1. Ni3Sn-type Ni3In: PBE cell volume per atom 13.1 Å3/atom
2. Dy2CoMnO6 (P21/m): r²SCAN cell volume per atom 10.8 Å3/atom
3. RbK2NpO4 (P4/mmm): r²SCAN (remark: the magnetic order is undecided) max. atomic moment 1.26 Bohr magnetons, magnetization 0.00 T, absolute value of the spin polarization at EF 0.0 %
4. CaLaW4Si4C2 (P4/mmm): r²SCAN crystal density 9.01 g/cm³, ΔE vs. competing phases 45 meV/atom, cohesive energy per atom 6.32 eV per atom, DOS(EF) 0.42 per eV per atom